Simulation summary

Formula; Space group; System; Functional; Remark; Result
monoclinic Ga₂Se₅; C2/m; mobile electrons; r2SCAN + SOC; -; "thermopower S with 1e+18 carriers/cm³ at 300 K -408 uV/K; thermopower S with 1e+19 carriers/cm³ at 300 K -219 uV/K; thermopower S with 1e+20 carriers/cm³ at 300 K -83 uV/K; thermopower S with 1e+21 carriers/cm³ at 300 K -26 uV/K"
hexagonal Ca₃(BO₃)P; P6₃/mmc; free holes; r2SCAN + SOC; -; "thermopower S with 1e+18 carriers/cm³ at 300 K 757 uV/K; thermopower S with 1e+19 carriers/cm³ at 300 K 559 uV/K; thermopower S with 1e+20 carriers/cm³ at 300 K 360 uV/K; thermopower S with 1e+21 carriers/cm³ at 300 K 156 uV/K"
Sr2SiO4; Fddd; electrons; HSE06 + SOC; -; "thermopower S with 1e+18 carriers/cm³ at 300 K -385 uV/K; thermopower S with 1e+19 carriers/cm³ at 300 K -196 uV/K; thermopower S with 1e+20 carriers/cm³ at 300 K -60 uV/K"
Na3MoO3N; Pmn21; holes; r2SCAN + SOC; The holes are so heavy that they may hop rather than move in bands, which the calculation assumes; "thermopower S with 1e+18 carriers/cm³ at 300 K 824 uV/K; thermopower S with 1e+19 carriers/cm³ at 300 K 625 uV/K; thermopower S with 1e+20 carriers/cm³ at 300 K 428 uV/K; thermopower S with 1e+21 carriers/cm³ at 300 K 236 uV/K"